Calculated properties

crystal	symmetry	theory	result
IrY5LaSe2	Amm2	DFT (r2SCAN)	unit cell volume (Z = 2) 462.5 Å³
CuAgNi4Sb2	P4/mmm	PET-OMat-S (machine-learned potential)	unit cell volume 113.3 Å³; number of atoms in the cell 8
YGeAsO6	P312	DFT (r2SCAN)	unit cell volume 101.3 Å³; number of formula units Z 1
ZrThTe2	P4/mmm	r2SCAN+rVV10	unit cell volume (Z = 1) 102.1 Å³
AlB2As3	P3m1	DFT-PBEsol	volume of the conventional unit cell 98.56 Å³; number of atoms in the cell 6
Zr4GaC2P	P-6m2	DFT (r2SCAN)	unit cell volume (Z = 1) 131.4 Å³
magnesium pyrovanadate	C2/c	r2SCAN+rVV10	unit-cell volume (44 atoms) 571.6 Å³
Pd2ReZr6	P-62m	DFT-PBEsol	cell volume (Z = 1) 176.6 Å³; volume per atom 19.62 Å³
WKSbO6	Ima2	DFT (r2SCAN)	volume of the unit cell (36 atoms) 547.6 Å³
Sn3Si	R3m	PET-MAD-S 1.6 (machine-learned potential)	volume of the unit cell (hexagonal axes) 376.2 Å³; number of formula units Z 3; volume per atom 31.35 Å³
NaP3O8	C2/m	DFT-PBEsol	unit cell volume 270.3 Å³; number of formula units Z 2
beta-germanium disulphide	-	r2SCAN+rVV10	cell volume V (Z = 16) 1240 Å³
AlIn2P2As	P3m1	PBE+D4	cell volume V (6 atoms) 148.5 Å³
Al2NiRu	P4mm	DFT (LDA)	volume of the conventional unit cell (12 atoms) 146.4 Å³; volume per atom 12.20 Å³
CaF2-type platinum dialuminide	-	DFT-PBE	cell volume (Z = 4) 210.9 Å³
4H-metallic silver	P63/mmc	DFT-PBE	unit cell volume (4 atoms) 72.47 Å³
lanthanum diselenide	P4/nmm	r2SCAN+rVV10	volume of the unit cell (6 atoms) 153.3 Å³; volume per atom 25.55 Å³
HfSSe	P3m1	PBE+D3(BJ)	cell volume V 68.60 Å³; number of formula units Z 1
Ta2ZnAl	Amm2	BEEF-vdW	unit cell volume (8 atoms) 132.8 Å³
MgO	Fm-3m	DFT (r2SCAN)	volume of the conventional unit cell 73.83 Å³; number of atoms in the cell 8
BeCd3Te3S	R3m	DFT (r2SCAN)	unit cell volume (hexagonal axes, 24 atoms) 698.8 Å³
AlGaInN3	P3m1	MACE-MPA-0 (machine-learned potential)	unit-cell volume (6 atoms) 75.46 Å³
GaIn4Sc3CaSr3O16	Pm	DFT (r2SCAN)	unit cell volume 350.8 Å³; number of formula units Z 1
SnRu4Mg2Sb	R-3m	DFT (r2SCAN)	volume of the unit cell (hexagonal axes) 369.8 Å³; number of formula units Z 3
AlGaSb2	P3m1	PBE+D3	cell volume V (4 atoms) 117.9 Å³; volume per atom 29.48 Å³
rock-salt potassium fluoride	-	SevenNet-l3i5 (machine-learned potential)	conventional cell volume 158.9 Å³; number of atoms in the cell 8
Nb2ZrC3	Immm	revTPSS	unit cell volume (12 atoms) 140.2 Å³; volume per atom 11.68 Å³
strontium zirconium trioxide	Imma	MACE-MPA-0 (machine-learned potential)	volume of the unit cell 288.4 Å³; number of atoms in the cell 20
RuBiSrO6	P-31c	DFT (r2SCAN)	conventional cell volume 268.7 Å³; number of formula units Z 2; volume per atom 14.93 Å³
pyrite-type MgSe2	Pa-3	rev-vdW-DF2	cell volume (Z = 4) 270.2 Å³
AgY2Mg	Fm-3m	DFT (LDA)	unit cell volume (16 atoms) 376.8 Å³
beta-potassium bismuth disulfide	-	r2SCAN+rVV10	unit-cell volume (hexagonal axes) 321.5 Å³; number of atoms in the cell 12; volume per atom 26.79 Å³